First-principles data

revPBE+D3 run on o-Fe7C3 in Pnma finished: formation energy per atom = 0.01 eV per atom
rev-vdW-DF2 run on AuK2Rb2ICl2 in P2/m finished: atomic volume = 38.7 Å^3/atom